| compound | space group | method | result |
|---|---|---|---|
| AgCu2In5 | Cm | PET-OMAD-S (machine-learned potential) | cell volume 321.5 Å³; number of formula units Z 2 |
| Au4In3Sn3Sb2 | R3m | DFT (r2SCAN) | volume of the conventional unit cell (hexagonal axes, 36 atoms) 903.0 Å³ |
| NiPt2 | Pnma | DFT (r2SCAN) | volume of the conventional unit cell (Z = 4) 169.8 Å³; volume per atom 14.15 Å³ |
| Ba2NbMoO6 | Pm-3m | DFT (r2SCAN) | unit cell volume (Z = 4) 546.0 Å³ |
| Bi2ZnO6 | P-31m | r2SCAN+rVV10 | cell volume 113.4 Å³; number of formula units Z 1; volume per atom 12.60 Å³ |
| PtGe3 | Pm-3m | DFT (r2SCAN) | unit cell volume (12 atoms) 220.0 Å³ |
| Nb6Mg3Ag | Amm2 | hybrid DFT (HSE06) | volume of the unit cell 378.7 Å³; number of formula units Z 2 |
| NaLiO | P63/mmc | MACE-MPA-0+D3(BJ) (machine-learned potential) | unit cell volume (6 atoms) 61.01 Å³ |